Simulation summary

r2SCAN run on MnPd6Bi intermetallic (P4/mmm) finished: bulk modulus = 152 GPa
r2SCAN+rVV10 run on AgMg2InSe4 (silver magnesium indium selenide) (Cm) finished: bulk modulus = 47 GPa
r2SCAN run on TbScS3 (Pnma) finished: bulk modulus = 82 GPa
SevenNet-l3i5 (machine-learned potential) run on NiAsS (Pmn21) finished: bulk modulus = 96 GPa
r2SCAN+rVV10 run on Cs3Ba2US6 (cesium barium uranium sulfide) (C2/m) finished: bulk modulus = 34 GPa
r2SCAN run on TiNb7 intermetallic (I4/mmm) finished: bulk modulus = 165 GPa
r2SCAN+rVV10 run on C2H8Cl6CuNZr (P21/c) finished: bulk modulus = 17 GPa
r2SCAN run on Ti6C2O (P42/mnm) finished: bulk modulus = 196 GPa
HSE06 run on TaSbRh6 (P4/mmm), 1/1 SL finished: bulk modulus = 262 GPa
r2SCAN run on Sc2Si2O7 (P21/m) finished: bulk modulus = 127 GPa
r2SCAN+U run on FeCrV2O8 (iron chromium vanadium oxide) (C2/m) finished: bulk modulus = 156 GPa
r2SCAN run on AuCu3-type YbTl3 finished: bulk modulus = 40 GPa